DFT results

## monoclinic Ni₆Ir (C2/m)
r2SCAN results
formation energy: 0.0 eV per atom

## tetragonal Si₂BAs (I4̄2d)
r2SCAN results
formation energy: -0.1 eV per atom

## cubic MgTiPdPt (F4̄3m)
r2SCAN results
formation energy: -0.8 eV per atom

## monoclinic C₄H₉NO₂ (C2/c)
r²SCAN+rVV10 results
formation energy: -0.5 eV per atom